Computed values

tetragonal CoIrMo4Si2 [No. 115] was studied in r²SCAN (remark: another spin order may be lower), where its total spin moment per formula unit equals 1.63 μB.
Within r²SCAN, orthorhombic CuAgCs2O2 [No. 38] is found to have a total spin moment per formula unit of 0.00 μB.
tetragonal RuW2V2 [No. 139] was studied in r²SCAN, where its total spin moment per formula unit equals 0.00 μB.
triclinic Re2O4Cl5 [No. 1] was studied in r²SCAN+rVV10, where its total spin moment per formula unit equals 1.00 μB.
orthorhombic NbHf2TiO8 [No. 21] was studied in DFT-LDA (remark: another spin order may be lower), where its total spin moment per formula unit equals 0.51 μB.
Within r²SCAN, CdAl2S4 [P21] is found to have a total spin moment per formula unit of 0.00 μB.
Within optB88-vdW+SOC, MnFeCoNi5 [Amm2] (remark: another spin order may be lower) is found to have a total spin moment per formula unit of 10.26 μB.
orthorhombic iron(III) selenide [No. 36] was studied in r²SCAN, where its total spin moment per formula unit equals 0.00 μB.
PbFCl-type CaHCl [P4/nmm] was studied in r²SCAN+rVV10, where its total spin moment per formula unit equals 0.00 μB.
Within r²SCAN, CuSbF6 [R-3] is found to have a total spin moment per formula unit of 0.00 μB.
montroydite (mercuric oxide) was studied in rev-vdW-DF2, where its total spin moment per formula unit equals 0.00 μB.
Within r²SCAN, MgPtSn [P63mc] is found to have a total spin moment per formula unit of 0.00 μB.
Within r²SCAN, CaLaS2F [P4/nmm] is found to have a total spin moment per formula unit of 0.00 μB.
Within HSE, rhombohedral CdMgO2 [No. 166] is found to have a total spin moment per formula unit of 0.00 μB.
Within r²SCAN+rVV10, Cd4MnSe2Te3 [Imm2] (remark: not the ground state) is found to have a total spin moment per formula unit of 5.0 μB.
tetragonal CuAg2O4 [No. 88] was studied in r²SCAN+U+rVV10, where its total spin moment per formula unit equals 0.00 μB.
monoclinic MnCaS2O8 [No. 12] was studied in GGA-PBEsol (remark: other calculations of this phase find no net moment), where its total spin moment per formula unit equals 5.00 μB.
Within r²SCAN+rVV10, Pb2S5 [P1] is found to have a total spin moment per formula unit of 0.00 μB.
triclinic AuSb2H4F16 [No. 2] was studied in r²SCAN+rVV10, where its total spin moment per formula unit equals 1.00 μB.
cubic Th2CAs [No. 227] was studied in r²SCAN+rVV10, where its total spin moment per formula unit equals 0.00 μB.
cubic CuCo3Li2B [No. 227] was studied in GGA-PBE (remark: another spin order may be lower), where its total spin moment per formula unit equals 2.54 μB.
monoclinic NbV2TiO8 [No. 6] was studied in GGA-PBEsol (remark: another spin order may be lower), where its total spin moment per formula unit equals 2.91 μB.
monoclinic Fe2MnSiGe [No. 6] was studied in r²SCAN+rVV10 (remark: another spin order may be lower), where its total spin moment per formula unit equals 7.33 μB.
ZB indium phosphide was studied in r²SCAN+rVV10, where its total spin moment per formula unit equals 0.00 μB.